Simulation summary

Compound, Space group, Theory, Result
Ca2PdPtGe4, Amm2, DFT-r2SCAN, average Ca Bader charge 1.39 e; average Pd Bader charge -0.80 e; average Pt Bader charge -1.21 e; average Ge Bader charge -0.19 e
Ti10BBi6, P-31m, DFT-r2SCAN, average Ti Bader charge 1.07 e; average B Bader charge -2.04 e; average Bi Bader charge -1.44 e
Y8IrAu2, C2/m, DFT-r2SCAN, average Y Bader charge 1.24 e; average Ir Bader charge -3.74 e; average Au Bader charge -3.09 e
Sc3ZrRh, C2/m, DFT-r2SCAN, average Sc Bader charge 1.16 e; average Zr Bader charge -0.94 e; average Rh Bader charge -2.44 e
inverse perovskite Ba3PbO, -, r2SCAN+rVV10, average Ba Bader charge 1.20 e; average Pb Bader charge -2.11 e; average O Bader charge -1.49 e
Hf3FeRu4, P4/mmm, DFT-r2SCAN, average Hf Bader charge 1.57 e; average Fe Bader charge 0.51 e; average Ru Bader charge -1.31 e
Mg2Rh, Pnma, DFT-r2SCAN, average Mg Bader charge 1.51 e; average Rh Bader charge -3.02 e
SrCaAg2I6, R-3, r2SCAN+rVV10, average Ag Bader charge 0.37 e; average Sr Bader charge 1.55 e; average Ca Bader charge 1.53 e; average I Bader charge -0.64 e
β-NaHSO4, -, DFT-r2SCAN, average Na Bader charge 0.91 e; average H Bader charge 0.66 e; average S Bader charge 4.05 e; average O Bader charge -1.40 e
Sr2CaSbO6, C2/m, DFT-r2SCAN, average Sr Bader charge 1.64 e; average Ca Bader charge 1.57 e; average Sb Bader charge 3.06 e; average O Bader charge -1.32 e
MoB2O6, C2, DFT-r2SCAN, average Mo Bader charge 2.82 e; average B Bader charge 2.45 e; average O Bader charge -1.29 e
Ca3AuSn2, P4/mmm, DFT-r2SCAN, average Ca Bader charge 1.35 e; average Au Bader charge -1.42 e; average Sn Bader charge -1.31 e